Calculations on BaFeN3 (Pmc21) with PBEsol+DMFT yield a Sommerfeld coefficient γ of 8.180 mJ/(mol K²).
Calculations on SrMg5Bi4 (P-3m1) with DFT-r2SCAN yield a lowest zone-centre optic mode frequency (negative when imaginary) of 33.23 cm-1, a directionally averaged linear coefficient of thermal expansion (CTE) at 300 K of 17.85 ppm/°C, a mean Gruneisen parameter ⟨γ⟩ (300 K) of 1.571, a heat capacity at 300 K under constant pressure of 245.2 J/(mol K) and a standard entropy at 298.15 K of 420.8 J/(mol K).
With DFT-r2SCAN, we obtain for NbCoRuGa (F-43m) a ΔE_hull of 67 meV atom⁻¹, an atomisation energy per atom of 5.47 eV per atom, a DOS at the Fermi level of 0.36 per eV per atom, a bare Sommerfeld coefficient of 3.40 mJ/(mol K²) and a mass per unit volume of 9.56 g/cc.
With r2SCAN, harmonic, we obtain for Na2NiBeGa4As3 (R3m) an upper bound over lower bound of the lowest forbidden phonon frequency range (DFT-r2SCAN, 1 if there is none) of 1.11, a vibrational zero-point energy at the r²SCAN level of 34.3 meV atom⁻¹ and a S_vib(298 K, r2SCAN) of 358 J/(mol K).
Calculations on Y2NiIr3P4 (P-4m2) with DFT-r2SCAN yield a ΔE_hull of 86 meV atom⁻¹, an atomisation energy per atom of 5.84 eV per atom, a DOS at the Fermi level of 0.42 per eV per atom, a bare Sommerfeld coefficient of 9.9 mJ/(mol K²), a mass per unit volume of 9.83 g/cc and a heat of formation with spin-orbit effects included of -1.051 eV per atom.
Calculations on FeB2 (P6_3/mmc) with PBEsol+DMFT yield a Sommerfeld coefficient γ of 3.555 mJ/(mol K²).
With r2SCAN+DMFT at 600 K with a fixed double counting, we obtain for Co3NiAlSi3 (P1) (double counting: fixed, bands: r2scan, kelvin: 600) a smaller of the magnetic-ion shares of the valence and conduction band edge states in DMFT, taken as 0 when no gap exists or a wide band sets it of 0.00 % and an electronic heat capacity coefficient by DMFT of 4.8 mJ/(mol K²).
Calculations on TiFeSb (P6_3mc) with PBEsol+DMFT yield a Sommerfeld coefficient γ of 14.601 mJ/(mol K²).
Calculations on LiNdGe (P-62m) with DFT-r2SCAN yield a ΔE_hull of 0.0 meV atom⁻¹, a DOS at the Fermi level of 0.03 per eV per atom, a bare Sommerfeld coefficient of 0.18 mJ/(mol K²) and a mass per unit volume of 5.53 g/cc.
Calculations on Zr3Zn3N (Fd-3m) with DFT-r2SCAN yield a CV at 50 K of 39.2 J/(mol K), a CV at 100 K of 100.1 J/(mol K), a CV at 200 K of 143.5 J/(mol K), a CV at 298 K of 158.2 J/(mol K), a CV at 600 K of 170.1 J/(mol K) and a CV at 1000 K of 172.9 J/(mol K).
Calculations on TiTa7 (P4/mmm) with PBEsol+DMFT yield a Sommerfeld coefficient γ of 30.912 mJ/(mol K²).
Calculations on HfGe2 (Cmcm) with DFT-r2SCAN yield a phonon entropy Sph(50 K) of 9.3 J/(mol K), a phonon entropy Sph(100 K) of 34.2 J/(mol K), a phonon entropy Sph(200 K) of 75.9 J/(mol K), a phonon entropy Sph(298 K) of 103.5 J/(mol K), a phonon entropy Sph(600 K) of 154.5 J/(mol K) and a phonon entropy Sph(1000 K) of 192.3 J/(mol K).
With PBEsol+DMFT, we obtain for L10 CoPt (P4/mmm) (+2% axial strain along [001] at fixed cross-section) a Sommerfeld coefficient γ of 49.94 mJ/(mol K²).
Calculations on CaFe4Al8 (I4/mmm) with PBEsol+DMFT at 600 K with a fixed double counting yield a smaller of the magnetic-ion shares of the valence and conduction band edge states in DMFT, taken as 0 when no gap exists or a wide band sets it of 0.00 % and an electronic heat capacity coefficient by DMFT of 131.7 mJ/(mol K²).
Calculations on Cu2Au3Zn2 (C2/m) with DFT-r2SCAN yield a ΔE_hull of 58 meV atom⁻¹, an atomisation energy per atom of 3.10 eV per atom, a DOS at the Fermi level of 0.25 per eV per atom, a bare Sommerfeld coefficient of 4.06 mJ/(mol K²), a mass per unit volume of 13.28 g/cc and a heat of formation with spin-orbit effects included of -0.106 eV per atom.
With r2SCAN+rVV10, we obtain for Ba6InI5 (C2/m) a ΔE_hull of 0.0 meV atom⁻¹, an atomisation energy per atom of 3.39 eV per atom, a DOS at the Fermi level of 0.42 per eV per atom, a bare Sommerfeld coefficient of 11.8 mJ/(mol K²), a mass per unit volume of 5.00 g/cc and a heat of formation with spin-orbit effects included of -1.446 eV per atom.
With DFT-r2SCAN, we obtain for TiCu3 (Pmmn) a CV at 50 K of 21.6 J/(mol K), a CV at 100 K of 59.2 J/(mol K), a CV at 200 K of 86.4 J/(mol K), a CV at 298 K of 93.2 J/(mol K), a CV at 600 K of 98.0 J/(mol K) and a CV at 1000 K of 99.2 J/(mol K).
Calculations on TiV2Pt9 (P4/mmm) with DFT-r2SCAN yield a ΔE_hull of 0.0 meV atom⁻¹, an atomisation energy per atom of 6.09 eV per atom, a DOS at the Fermi level of 0.68 per eV per atom, a bare Sommerfeld coefficient of 19.2 mJ/(mol K²), a mass per unit volume of 17.67 g/cc and a heat of formation with spin-orbit effects included of -0.638 eV per atom.
Calculations on rock salt TiN with r2SCAN, harmonic, at constant volume yield an isochoric heat capacity at 298 K from r2SCAN harmonic lattice dynamics of 36.6 J/(mol K). In the lab, it shows a heat capacity of 37.07 J/(mol K) (rock-salt, 298 K).
With PBEsol+DMFT, we obtain for TaV2Si6 (C222) a Sommerfeld coefficient γ of 14.634 mJ/(mol K²).
Calculations on La2CuSi3 (Imm2) with DFT-r2SCAN yield a ΔE_hull of 49 meV atom⁻¹, an atomisation energy per atom of 5.06 eV per atom, a DOS at the Fermi level of 0.46 per eV per atom, a bare Sommerfeld coefficient of 6.54 mJ/(mol K²) and a mass per unit volume of 5.52 g/cc.
With DFT-r2SCAN, we obtain for Ca3Mn2N4 (C2/m) a ΔE_hull of 44 meV atom⁻¹, an atomisation energy per atom of 4.46 eV per atom, a DOS at the Fermi level of 0.31 per eV per atom, a bare Sommerfeld coefficient of 6.57 mJ/(mol K²) and a mass per unit volume of 3.73 g/cc.
Calculations on Ti6PdAs2 (P-62m) with DFT-r2SCAN yield a ΔE_hull of 60 meV atom⁻¹, an atomisation energy per atom of 4.93 eV per atom, a DOS at the Fermi level of 0.81 per eV per atom, a bare Sommerfeld coefficient of 17.19 mJ/(mol K²) and a mass per unit volume of 6.18 g/cc.
With PBEsol+DMFT, we obtain for TiVPtS6 (Cm) a Sommerfeld coefficient γ of 36.108 mJ/(mol K²).